Within DFT-PBEsol, trigonal MoTaCN (P31m) is found to have an enthalpy of formation of -0.60 eV per atom.
Within DFT (r2SCAN), monoclinic Hf$_3$ZrN (Cm) is found to have an enthalpy of formation of -0.81 eV per atom.
Within PET-OMat-S (machine-learned potential), AuCu2Zn (P4/mmm) is found to have an enthalpy of formation of -0.12 eV per atom.
Within hybrid DFT (HSE06), Pb4Sn3S7 (Imm2) is found to have an enthalpy of formation of -0.47 eV per atom.
Ca4PdAu (P4/mmm) was studied in DFT (r2SCAN), where its enthalpy of formation equals -0.54 eV per atom.
cubic NaLuRuH$_6$ (F-43m) was studied in DFT (r2SCAN), where its enthalpy of formation equals -0.57 eV per atom.
Within r2SCAN+D4, trigonal Ba$_3$NiTa$_2$O$_9$ (P-3m1) is found to have an enthalpy of formation of -3.10 eV per atom.
tetragonal Nb$_4$GaSi (I422) was studied in DFT-PBEsol, where its enthalpy of formation equals -0.46 eV per atom.
monoclinic Cu(NH$_3$)$_2$CO$_3$ (P2$_1$/c) was studied in r2SCAN+U+rVV10, where its enthalpy of formation equals -0.76 eV per atom.
tetragonal La$_5$YAu$_4$In$_2$ (I4mm) was studied in DFT (r2SCAN), where its enthalpy of formation equals -0.77 eV per atom.
Within DFT (r2SCAN), orthorhombic Ti$_5$Re$_2$B$_6$ (Cmmm) is found to have an enthalpy of formation of -0.92 eV per atom.
TlInS2 (C2/c) was studied in hybrid DFT (HSE06), where its enthalpy of formation equals -0.63 eV per atom.
orthorhombic BaCdV$_2$O$_7$ (Pnma) was studied in DFT (r2SCAN), where its enthalpy of formation equals -2.61 eV per atom.
tetragonal NbAgSi$_2$ (P4/nmm) was studied in hybrid DFT (HSE06), where its enthalpy of formation equals -0.27 eV per atom.
orthorhombic Zr$_5$In$_6$ (Immm) was studied in DFT (r2SCAN), where its enthalpy of formation equals -0.33 eV per atom.
Within hybrid DFT (HSE06), monoclinic Cs$_3$KAu$_2$Bi$_2$ (Pm) is found to have an enthalpy of formation of -0.48 eV per atom.
monoclinic Sc$_4$CoSb (C2/c) was studied in DFT (r2SCAN), where its enthalpy of formation equals -0.50 eV per atom.
PrTbYb2S6 (P21/m) was studied in r2SCAN+rVV10, where its enthalpy of formation equals -2.26 eV per atom.
Within WC, monoclinic Ca$_4$YScTe$_6$ (C2/m) (remark: doubtful: it includes the strain energy of another functional's geometry) is found to have an enthalpy of formation of -1.55 eV per atom.
Within r2SCAN+U, monoclinic Cu$_2$Co$_3$Mn$_3$O$_{16}$ (Cm) is found to have an enthalpy of formation of -1.04 eV per atom.
Within r2SCAN+D3(BJ)-ATM, monoclinic Sr$_5$Ca$_3$N$_4$Se (Cm) is found to have an enthalpy of formation of -1.00 eV per atom.
YNi3P3 (I4/mmm) was studied in DFT-PBEsol, where its enthalpy of formation equals -0.90 eV per atom.
HfPd2Mg (P63/mmc) was studied in hybrid DFT (HSE06) (remark: doubtful: it includes the strain energy of another functional's geometry), where its enthalpy of formation equals -0.75 eV per atom.
AuBiO2 (C2/m) was studied in hybrid DFT (HSE06), where its enthalpy of formation equals -0.65 eV per atom.